monoclinic cadmium zinc oxide (Cd5ZnO6) (space group No. 12) by hybrid DFT (HSE06) → calculated minimum direct band gap 1.078 eV
cubic lithium yttrium selenide (LiY5Se8) (space group No. 216) by r²SCAN+rVV10 → E_f -2.1 eV/atom